Calculated properties

LuNiOsSi₂ (lutetium nickel osmium silicide) in I-4m2 was studied in DFT (r2SCAN), where its size of the Ni NMR quadrupolar coupling C_Q equals 7.78 MHz, its highest Ni NQR frequency equals 3.89 MHz and its EFG V_zz (Si) equals -2.09 ×10²¹ V/m².
Cs₂PbCu₂Br₆ (cesium lead copper bromide) in C2/m was studied in r²SCAN+rVV10, where its EFG V_zz (Cu) equals 9.90 ×10²¹ V/m², its quadrupole asymmetry parameter for copper equals 0.00, its size of the Cu NMR quadrupolar coupling C_Q equals 52.7 MHz and its highest Cu NQR frequency equals 26.3 MHz.
Within r²SCAN + spin-orbit coupling, n-type carriers in CuAu-ordered Ga₀.₅Al₀.₅As in P-4m2 is found to have a maximum power factor divided by relaxation time at room temperature of 11 ×10¹⁰ W/(m K² s), a maximum power factor divided by relaxation time at 600 K of 41 ×10¹⁰ W/(m K² s) and a maximum power factor divided by relaxation time at 900 K of 84 ×10¹⁰ W/(m K² s).
N-type carriers in ordered ZnTe₀.₂Se₀.₈ in I-4m2 was studied in HSE06 + spin-orbit coupling, where its S (300 K, doping 1e+18 cm⁻³) equals -238 uV/K, its S (300 K, doping 1e+19 cm⁻³) equals -84 uV/K and its S (300 K, doping 1e+20 cm⁻³) equals -24 uV/K.
C₁₆H₄Cl₄N₄ in P-1 (external pressure of 6 GPa) was studied in SG4, where its calculated minimum direct band gap equals 1.403 eV.
Within DFT (r2SCAN), VNi in Pmma is found to have a number of 3d electrons per vanadium atom in filled states of 4.0, a DOS-weighted average of E − E_F over occupied V 3d states of -1.94 eV, a number of 3d electrons per nickel atom in filled states of 8.8 and a DOS-weighted average of E − E_F over occupied Ni 3d states of -2.38 eV.
Within DFT-PBEsol, PbFCl-type YSF is found to have an incompressibility of 115 GPa.
Within DFT (r2SCAN), the (11-1) face of LaAu₃Ge (lanthanum gold germanide) in Cm (outermost layer a half-occupied layer of Au, subsurface Au and Ge and, on the other side, outermost layer a half-occupied layer of Au, subsurface La) is found to have an averaged surface energy E_surf of 0.92 J/m2 and a mean tensile surface stress τ (in-plane average) of 0.7 N/m.
Au₂Ge₂Bi in I4/mmm was studied in DFT (r2SCAN), where its DOS(E_F) (with SOC) equals 0.34 per eV per atom.
the Ag-Bi compound Ag₃Bi in Pmmn (using the Ag₃Sb cell parameters) was studied in DFT (r2SCAN), where its minimum optical phonon frequency ω_min at the Γ point (imaginary modes negative) equals 48.42 cm^-1.
Within r²SCAN+rVV10 with HSE06 band edges, N at the Te position in KAgHfTe₂Se in P2₁/m (2e site at (0.41, 0.25, 0.63), most favorable growth conditions for the defect) is found to have an E_f(q = 0, E_F = E_VBM) of 1.76 eV and an E_f(q = -1, E_F = E_VBM) of 1.79 eV.
Within r²SCAN+U, Li₂Mn₃F₈ (lithium manganese fluoride) in P-1 is found to have a formation energy per atom of -3.00 eV/atom.
La₂Pt₂Ge (lanthanum platinum germanide) in Immm was studied in DFT (r2SCAN), where its La-5d N(E_F) per eV per La atom equals 0.41, its La-4f N(E_F) per eV per La atom equals 0.052, its Pt-5d N(E_F) per eV per Pt atom equals 0.094, its Ge-4s N(E_F) per eV per Ge atom equals 0.020 and its Ge-4p N(E_F) per eV per Ge atom equals 0.18.
Within DFT (r2SCAN), MnTi3Se6 in R-3 is found to have a B/G of 1.38, a longitudinal wave velocity of 4.34 km s⁻¹, a shear wave velocity of 2.64 km s⁻¹, a Debye-averaged speed of sound of 2.92 km s⁻¹, a Debye temp. of 314 K and a minimum phonon thermal conductivity of 0.70 W/m·K.
Within rMS-RPBEl, V₂CoIrNi₂Si₆ in Pm (SL with (m, n) = (1, 1)) (remark: doubtful: it includes the strain energy of another functional's geometry) is found to have a formation energy per atom of -0.41 eV/atom.
the Cu-In-Sn compound Cu₃In₂Sn in Amm2 was studied in DFT (LDA), where its calculated energy gap equals 0.00 eV.